Simulation summary

- InCrTe4 (C2/m): r²SCAN+rVV10 shear modulus 13.5 GPa, modulus of elasticity in tension 36.9 GPa, Poisson ratio (ν) 0.37, ρ 6.67 g cm⁻³, K 46.7 GPa, elastic anisotropy (universal index) 4.3
- Zr3ZnAl3Ge2 (P-62m): r2SCAN bulk modulus B0 123 GPa
- BaAl4Sb2O12 (I4/m): r2SCAN effective mass of conduction electrons within the a–b plane 0.50 m₀, electron effective mass along c 0.43 m₀
- LiSrBi (Pnma), at T = 600 K: r²SCAN+rVV10 a-axis lattice thermal conductivity of a single 100 nm grain 1.0 W/(m K), lattice thermal conductivity κL of an individual 100 nm crystallite along the b axis 1.2 W/(m K), intragrain lattice thermal conductivity along c for a grain size of 100 nm 0.78 W/(m K)
- SrBiS2F (P4/nmm), bismuth vacancy (V_Bi), under the most favorable growth conditions for the defect: r²SCAN+rVV10 with HSE06 band edges (remark: By its imaginary polar vibration the perfect crystal would distort at 0 K, and these numbers are for the undistorted form) defect formation energy ΔHD,q (q = +3, EF = EV) -0.03 eV, defect formation energy ΔHD,q (q = +2, EF = EV) 0.37 eV, defect formation energy ΔHD,q (q = +1, EF = EV) 0.51 eV, defect formation energy ΔHD,q (q = 0, EF = EV) 1.40 eV, defect formation energy ΔHD,q (q = -1, EF = EV) 1.71 eV, defect formation energy ΔHD,q (q = -2, EF = EV) 3.21 eV
- ScLiGa2 (R-3m), at the lattice parameters of ScCuGa2: LDA density of states N(E) averaged over approximately EF ± 0.2 eV 0.404 states/eV per atom, mean Fermi velocity ⟨vF⟩ 5.232 10⁵ m/s
- Hf2RhIr (Pmmn): r2SCAN absorption cross section per unit volume of a small sphere in water from 400 to 700 nm 17 μm²/μm³, absorption cross section per unit volume of a small sphere in water from 700 to 1350 nm 5.9 μm²/μm³
- P4/nmm HfSiS(001) on Cm InGa3N4(010) [wurtzite (11-20)]: r²SCAN+rVV10 with HSE06 band edges (remark: this method failed a lab check: a barrier's change between two metals on one substrate) Ec − EF at the interface 0.96 eV, EF − Ev at the interface 1.23 eV